Simulation summary

| compound | space group | method | result |
|---|---|---|---|
| kesterite CZGeS | #82 | r2SCAN+rVV10 | unit cell volume 293.0 Å³; number of atoms in the cell 16 |
| KAuBi | #194 | r²SCAN | conventional cell volume 204.7 Å³; number of atoms in the cell 6 |